Simulation summary

r2SCAN predicts that MoZrO5 (C2/c) has a depth of the self-trapped electron's level of 2.00 eV and an electron self-trapping energy of 0.76 eV. r2SCAN shifted to the HSE06 gap gives SnDy2S5 (Pbam) a refractive index at 589 nm (along a) of 3.34, a refractive index at 589 nm (along b) of 3.33 and a refractive index at 589 nm (along c) of 3.11. r2SCAN predicts that AlTiCu2 (P63/mmc) has a states at the Fermi level per eV per atom of its element (Cu 3d) of 0.092, a states at the Fermi level per eV per atom of its element (Ti 3d) of 0.99 and a states at the Fermi level per eV per atom of its element (Al 3p) of 0.26. PBEsol+DMFT at 600 K with a fixed double counting, paramagnetic predicts that Co2Ni (P-3m1) (double counting: fixed, kelvin: 600) has a paramagnet's gap by DMFT of 0.0 eV, a mass enhancement by DMFT of 2.00, an electronic heat capacity coefficient γ by DMFT, per formula unit of 37.5 mJ/(mol K²), a paramagnet's largest lasting local moment along one axis by DMFT of 0.70 μB and a largest instantaneous local moment along one axis by DMFT of 1.60 μB. r2SCAN predicts that the Nb5N6(11-23) surface (P63/mcm) has a surface energy of 2.14 J/m². PET-OMAD-S (machine-learned potential) predicts that ordered Si0.5Ge0.5 (P-3m1) has a transverse speed of sound in a polycrystal of 3.442 km/s and an elastic Debye temperature of 410.6 K. PET-MAD-S 1.6 (machine-learned potential) predicts that La4GePTe2 (Cmmm) has a volume of 31.9 Å³ per atom. r2SCAN predicts that Ba3CdRuO6 (R-3c) has a magnetisation of 0.13 T. r2SCAN predicts that Fe3Ti2Ge (P63/mmc) has a reflectance (450 nm) of 54 %, a reflectance (550 nm) of 57 %, a reflectance (633 nm) of 57 % and a reflectance (650 nm) of 57 %. SCAN predicts that Pb2Sc2Mg (P4/mbm) (remark: doubtful: it includes the strain energy of another functional's geometry) has a formation energy of -0.51 eV per atom. r2SCAN predicts that barium chlorate (Ba(ClO3)2) (Fdd2) has an electron Frohlich coupling of 9.34, a hole Frohlich coupling of 16.2 and a mean longitudinal polar phonon of 31 meV. HSE06+SOC gives positive charge carriers (holes) in double perovskite WCaSr2O6 (P21/c) (remark: The holes are so heavy that they may hop rather than move in bands, which the calculation assumes) a Seebeck coefficient at 300 K (doping 1e+18 per cm³) of 821 μV/K, a Seebeck coefficient at 300 K (doping 1e+19 per cm³) of 622 μV/K, a Seebeck coefficient at 300 K (doping 1e+20 per cm³) of 424 μV/K and a Seebeck coefficient at 300 K (doping 1e+21 per cm³) of 225 μV/K. r2SCAN+SOC gives positive charge carriers (holes) in barium tungstate-II (remark: The holes are so heavy that they may hop rather than move in bands, which the calculation assumes) a Seebeck coefficient at 300 K (doping 1e+18 per cm³) of 670 μV/K, a Seebeck coefficient at 300 K (doping 1e+19 per cm³) of 472 μV/K, a Seebeck coefficient at 300 K (doping 1e+20 per cm³) of 278 μV/K and a Seebeck coefficient at 300 K (doping 1e+21 per cm³) of 109 μV/K. r2SCAN predicts that ZrHfSi2O8 (I-4m2) (T = 600 K) has a frequency below which heat is carried (50%) of 89 cm-1 and a frequency below which heat is carried (90%) of 334 cm-1. r2SCAN gives inverse perovskite SnCa3O an energy given off on taking up solid Al of 0.05 eV per Al atom and a mass that the first step takes up as Al of 42.3 %. MACE-MPA-0+D3(BJ) (machine-learned potential) gives InIBr2 (Cm) a volume of 34.8 Å³ per atom.